compound  symmetry  functional  result
monoclinic Ge₂OBr₂  C2/m  r2SCAN+rVV10  me* (DOS) 1.9 m_e; conduction-band effective DOS at room temperature 6.8e+19 per cm³; CB1–CB2 separation 0.08 eV; effective mass (holes) 0.70 m_e; density of states effective mass of holes 1.7 m_e; effective valence band density of states (300 K) 5.3e+19 per cm³
tetragonal Ti₂Ni₂PtCuAl₂  P-4m2  r²SCAN  mean atoms-in-molecules (AIM) charge on Ti 1.45 e; mean atoms-in-molecules (AIM) charge on Ni -1.18 e; mean atoms-in-molecules (AIM) charge on Pt -2.44 e; mean atoms-in-molecules (AIM) charge on Cu -1.29 e; mean atoms-in-molecules (AIM) charge on Al 1.60 e